Calculated properties

We ran DFT-r2SCAN on GaCu2Pd5 (space group Pbam) and found that its quadrupole coupling size (Ga) is 14.8 MHz and its highest NQR line (Ga) is 7.66 MHz.